formula	space group	functional	remark	result
Mn$_{8}$CoNiO$_{10}$	P1, #1	r2SCAN	another spin order may be lower	magnetic moment 4.98 μB per formula unit
NaCaTiTaO6	Pc	r2SCAN+rVV10	-	magnetic moment 0.00 μB per formula unit
Sc7Si3	Pnma	r2SCAN	the magnetic order is undecided	net magnetic moment 0.21 μB/formula unit
C15 NdIr$_{2}$	-	r2SCAN	4f moments left out	magnetic moment 0.00 μB per formula unit
Cs$_{3}$MnI$_{5}$	I4/mcm, #140	r2SCAN+U+rVV10	-	magnetic moment per formula unit 5.00 μB
Cs$_{2}$AgNbS$_{4}$	Fddd, #70	r2SCAN+rVV10	-	net magnetic moment 0.00 μB per formula unit
EuCO3	R3m	HSE06	-	net moment 7.0 μB/formula unit
Hf$_{2}$Ti$_{2}$Mn$_{3}$Ir	Pmmm, #47	PBEsol	another spin order may be lower	total magnetic moment 1.04 μB/formula unit